r²SCAN gives Ca$_{7}$H$_{12}$Cl$_{2}$ [P$\bar{6}$, hexagonal] a conventional cell volume of 274.1 Å³ and a number of formula units Z of 1.

GGA-PBEsol predicts that Na3AsS4 [Pmn21] has a conventional cell volume (Z = 2) of 430.1 Å³ and a volume per atom of 26.88 Å³.

mBEEF predicts that TaNbRu4Ni2 [I4/mmm] has a conventional cell volume of 214.8 Å³ and a number of formula units Z of 2.

PBE0 gives K2NiF4-type Ca2SiO4 [I4/mmm] a conventional cell volume of 147.8 Å³ and a number of formula units Z of 2.

r2SCAN+rVV10 gives AgAlGeSe$_{4}$ [I$\bar{4}$, tetragonal] a conventional cell volume (Z = 2) of 347.8 Å³.

GGA-PBEsol gives K$_{4}$NiPdSe$_{4}$ [C2/m, monoclinic] a conventional cell volume of 513.9 Å³ and a number of atoms in the cell of 20.

r2SCAN+rVV10 predicts that NiFe$_{2}$As$_{2}$Te$_{4}$ [P2$_{1}$/c, monoclinic] has a conventional cell volume of 348.8 Å³ and a number of atoms in the cell of 18.

GGA-PBEsol gives Al$_{3}$GaSe$_{6}$ [R3, rhombohedral] a conventional cell volume (hexagonal axes, 30 atoms) of 617.8 Å³.

r²SCAN gives LuZnPO [R$\bar{3}$m, rhombohedral] a conventional cell volume (hexagonal axes, Z = 6) of 377.5 Å³.

r²SCAN predicts that CdSc$_{2}$SnO$_{6}$ [P$\bar{6}$m2, hexagonal] has a conventional cell volume (10 atoms) of 131.9 Å³.

r2SCAN+rVV10 gives CdZnIn$_{4}$Se$_{4}$S$_{4}$ [P$\bar{4}$, tetragonal] a conventional cell volume of 366.1 Å³, a number of formula units Z of 1 and a volume per atom of 26.15 Å³.

r²SCAN predicts that Ta$_{5}$Nb$_{4}$Mo [P4/mmm, tetragonal] has a conventional cell volume of 177.5 Å³ and a number of formula units Z of 1.

GGA-PBEsol predicts that Mg$_{5}$CdO$_{6}$ [P4/mmm, tetragonal] has a conventional cell volume of 122.0 Å³, a number of atoms in the cell of 12 and a volume per atom of 10.17 Å³.

GGA-PBEsol gives Nb2WSiGe [Pmc21] a conventional cell volume of 154.9 Å³ and a number of atoms in the cell of 10.

MACE-MPA-0 (machine-learned potential) gives MgCd$_{2}$SnO$_{4}$ [Amm2, orthorhombic] a conventional cell volume (16 atoms) of 247.2 Å³.

SCAN+rVV10 gives O [Cmcm, orthorhombic] a conventional cell volume of 86.99 Å³ and a number of atoms in the cell of 8.

LDA predicts that Cd3SeTe2 [Imm2] has a conventional cell volume (Z = 2) of 373.9 Å³.

GGA-PBE gives cubic WO$_{3}$ a conventional cell volume (4 atoms) of 56.01 Å³.

r²SCAN predicts that ReOsAl$_{3}$Si [Amm2, orthorhombic] has a conventional cell volume of 163.1 Å³, a number of formula units Z of 2 and a volume per atom of 13.59 Å³.

MACE-MPA-0 (machine-learned potential) predicts that Mg$_{5}$Pd$_{4}$Ni [P4/mmm, tetragonal] (remark: doubtful: it relaxed to a cell whose proportions differ from the given one's by over 8%) has a conventional cell volume of 157.0 Å³ and a number of atoms in the cell of 10.

LDA gives MgAl$_{2}$B$_{6}$ [R$\bar{3}$m, rhombohedral] a conventional cell volume (hexagonal axes) of 228.7 Å³, a number of atoms in the cell of 27 and a volume per atom of 8.470 Å³.

r2SCAN+rVV10 predicts that CrIn$_{15}$Sb$_{8}$P$_{8}$ [C2, monoclinic] has a conventional cell volume (64 atoms) of 1873 Å³.

r2SCAN+rVV10+SOC predicts that SrLi$_{6}$Zn$_{4}$ [P$\bar{6}$m2, hexagonal] has a conventional cell volume of 210.8 Å³, a number of atoms in the cell of 11 and a volume per atom of 19.17 Å³.

r²SCAN predicts that Co3AgCu2 [Pm] has a conventional cell volume (6 atoms) of 73.31 Å³.

GGA-PBEsol predicts that GeSi$_{4}$ [R3m, rhombohedral] has a conventional cell volume (hexagonal axes) of 615.7 Å³, a number of atoms in the cell of 30 and a volume per atom of 20.52 Å³.

vdW-DF-cx predicts that Zr$_{2}$V$_{3}$Ir [R$\bar{3}$m, rhombohedral] has a conventional cell volume (hexagonal axes, Z = 3) of 292.3 Å³ and a volume per atom of 16.24 Å³.

r²SCAN gives Cs$_{8}$TeSe$_{3}$ [Pm, monoclinic] a conventional cell volume of 562.8 Å³ and a number of formula units Z of 1.

r²SCAN gives cubic GeS [Fm$\bar{3}$m, cubic] a conventional cell volume (Z = 4) of 156.4 Å³.

r²SCAN gives LaIr$_{5}$P$_{2}$ [Immm, orthorhombic] a conventional cell volume (Z = 2) of 254.9 Å³.

r2SCAN0 gives famatinite Cu$_{3}$SbS$_{4}$ a conventional cell volume of 310.2 Å³ and a number of formula units Z of 2.

r²SCAN predicts that HfTaVN$_{3}$ [P3m1, trigonal] has a conventional cell volume of 61.95 Å³ and a number of formula units Z of 1.

r²SCAN gives InGa$_{3}$SbAs$_{3}$ [Amm2, orthorhombic] a conventional cell volume (16 atoms) of 410.1 Å³.